According to r²SCAN, LaRe₂B₂ (space group I4/mmm, tetragonal) has a unit cell volume (Z = 2) of 171.7 Å³.

According to PET-OMAD-S (machine-learned potential), ScF₃ (space group Pnma, orthorhombic) has a cell volume (16 atoms) of 170.3 Å³.

At the PET-OMat-S+D3(BJ) (machine-learned potential) level, C₄H₅F₃O₃ (space group P1̄, triclinic) shows a volume of the unit cell (30 atoms) of 299.6 Å³.

According to r2SCAN+SOC, D03 Ta3W (space group Fm-3m) has a unit cell volume (Z = 4) of 278.0 Å³ and a volume per atom of 17.37 Å³.

At the HSE06+D3 level, PbBiO₂I (space group I4mm, tetragonal) shows a volume of the unit cell of 212.2 Å³ and a number of formula units Z of 2.

According to r2SCAN+D3(BJ)-ATM, Sr₂HfGeO₆ (space group Fm3̄m, cubic) has a unit cell volume (40 atoms) of 489.8 Å³.

At the PET-OMAD-S (machine-learned potential) level, In₃GaN₄ (space group P4̄m2, tetragonal) shows a conventional cell volume of 115.3 Å³ and a number of formula units Z of 1.

At the LDA level, SnTe (space group P6₃/mmc, hexagonal) shows a cell volume V (Z = 2) of 124.4 Å³.

At the PBEsol level, cubic SrVO₃ (space group Pm3̄m, cubic) shows a unit cell volume of 55.57 Å³, a number of formula units Z of 1 and a volume per atom of 11.11 Å³.

At the PBEsol level, α-Sn shows a unit cell volume of 279.8 Å³, a number of atoms in the cell of 8 and a volume per atom of 34.98 Å³.

At the r2SCAN+rVV10 level, AgGaSnS4 (space group I-4) shows a unit-cell volume (14 atoms) of 330.8 Å³.

According to PBE, Ta₅CrN₆ (space group P3̄1m, trigonal) has a unit cell volume of 126.4 Å³ and a number of atoms in the cell of 12.